r2SCAN predicts that Ir4Si3 (I4/mmm) has a mass density of 15.07 g cm⁻³, an energy above the convex hull of competing phases of 348 meV/atom, an atomization energy per atom of 6.42 eV per atom and a D(EF) of 0.51 per eV per atom.

PBEsol gives Mn2NbC2 (P-3) a mass density of 7.59 g cm⁻³, an energy above the convex hull of competing phases of 318 meV/atom and a D(EF) of 0.52 per eV per atom.